Computed values

## FeNiPt (Amm2)
r²SCAN results
shear modulus: 78.6 GPa
elastic modulus: 210 GPa
transverse contraction ratio: 0.34
mass per unit volume: 13.4 g/cm^3
bulk modulus under hydrostatic loading: 212 GPa
universal anisotropy index A^U: 0.75

## La₂Ru₃Ge (R3̄m)
r²SCAN results
shear modulus: 32.1 GPa
elastic modulus: 89.2 GPa
transverse contraction ratio: 0.39
mass per unit volume: 9.59 g/cm^3
bulk modulus under hydrostatic loading: 135 GPa
universal anisotropy index A^U: 0.36

## YPt2B2 (C2/c)
r²SCAN results
shear modulus: 62.4 GPa
elastic modulus: 168 GPa
transverse contraction ratio: 0.35
mass per unit volume: 11.5 g/cm^3
bulk modulus under hydrostatic loading: 179 GPa
universal anisotropy index A^U: 0.78

## Nb₂Mn₂FeSi (Cmcm)
r²SCAN results
shear modulus: 120 GPa
elastic modulus: 297 GPa

## La₂MgAg₄In₃ (P4̄m2)
r²SCAN results
shear modulus: 13.9 GPa
elastic modulus: 39.0 GPa
transverse contraction ratio: 0.40
mass per unit volume: 7.33 g/cm^3
bulk modulus under hydrostatic loading: 66.2 GPa

## La₂Pd₄CuGa₃ (P4̄m2)
r²SCAN results
shear modulus: 16.5 GPa
elastic modulus: 47.1 GPa
transverse contraction ratio: 0.43
mass per unit volume: 8.39 g/cm^3
bulk modulus under hydrostatic loading: 106 GPa
universal anisotropy index A^U: 1.8

## NbMoNi3Si (P63mc)
r²SCAN results
shear modulus: 126 GPa
elastic modulus: 321 GPa

## Li₂In (Cmcm)
r²SCAN results
shear modulus: 23.0 GPa
elastic modulus: 55.1 GPa
transverse contraction ratio: 0.20
mass per unit volume: 3.83 g/cm^3
bulk modulus under hydrostatic loading: 30.3 GPa
universal anisotropy index A^U: 3.2

## Ti₃Mn (Fm3̄m)
r²SCAN results
shear modulus: 52 GPa
elastic modulus: 131 GPa

## Sc₃GaN (Pm3̄m)
r²SCAN results
shear modulus: 95 GPa
elastic modulus: 225 GPa

## TiPt₆Sn (P4/mmm)
PBEsol results
shear modulus: 90 GPa
elastic modulus: 240 GPa

## Mn₁₂Fe₁₇ (I4̄3m)
r²SCAN results
shear modulus: 62 GPa
elastic modulus: 157 GPa

## ScAlF6 (Fm-3m)
r²SCAN results
shear modulus: 57.2 GPa
elastic modulus: 147 GPa
transverse contraction ratio: 0.29
mass per unit volume: 2.78 g/cm^3
bulk modulus under hydrostatic loading: 115 GPa
universal anisotropy index A^U: 2.9

## PdAs2 (Pnnm)
r2SCAN+rVV10 results
shear modulus: 53 GPa
elastic modulus: 139 GPa

## La₂AgPdO₆ (P1̄)
r²SCAN results
shear modulus: 44.2 GPa
elastic modulus: 121 GPa
transverse contraction ratio: 0.36
mass per unit volume: 7.24 g/cm^3
bulk modulus under hydrostatic loading: 147 GPa
universal anisotropy index A^U: 0.39

## V₄Au₂CN (P3̄m1)
r²SCAN results
shear modulus: 88.1 GPa
elastic modulus: 229 GPa
transverse contraction ratio: 0.30
mass per unit volume: 10.5 g/cm^3
bulk modulus under hydrostatic loading: 193 GPa
universal anisotropy index A^U: 0.15

## Ag₇ZnF₁₂ (R3̄)
r²SCAN results
shear modulus: 7.5 GPa
elastic modulus: 20.2 GPa
transverse contraction ratio: 0.35
mass per unit volume: 4.28 g/cm^3
bulk modulus under hydrostatic loading: 22.1 GPa
universal anisotropy index A^U: 0.75

## CaZnOS (calcium zinc oxysulfide) (Cmc2₁)
r²SCAN results
shear modulus: 38.5 GPa
elastic modulus: 99.1 GPa
transverse contraction ratio: 0.29
mass per unit volume: 3.62 g/cm^3
bulk modulus under hydrostatic loading: 77.5 GPa
universal anisotropy index A^U: 0.27
experiment: CaZnOS (hexagonal, P63mc): density = 3.66 g/cm³ (calculated from lattice parameters)

## Mg₅Au₄Sn (P4/mmm)
r²SCAN results
shear modulus: 20.8 GPa
elastic modulus: 57.2 GPa
transverse contraction ratio: 0.38
mass per unit volume: 9.12 g/cm^3
bulk modulus under hydrostatic loading: 76.1 GPa
universal anisotropy index A^U: 1.0

## NbTe₃ (Cmcm)
r2SCAN+D4 results
shear modulus: 25 GPa
elastic modulus: 62 GPa

## Zr₃RhIrAuZn₃ (P6̄)
r²SCAN results
shear modulus: 53.9 GPa
elastic modulus: 145 GPa
transverse contraction ratio: 0.34
mass per unit volume: 10.3 g/cm^3
bulk modulus under hydrostatic loading: 149 GPa
universal anisotropy index A^U: 0.71

## LaY₃Au₂ (Pmc2₁)
r²SCAN results
shear modulus: 20.8 GPa
elastic modulus: 56.1 GPa
transverse contraction ratio: 0.35
mass per unit volume: 8.07 g/cm^3
bulk modulus under hydrostatic loading: 60.0 GPa
universal anisotropy index A^U: 0.96

## Fe9O10 (P-1)
r2SCAN+U results
shear modulus: 59 GPa
elastic modulus: 157 GPa

## Sr5Bi3N (I4/mcm)
r2SCAN+rVV10 results
shear modulus: 22 GPa
elastic modulus: 54 GPa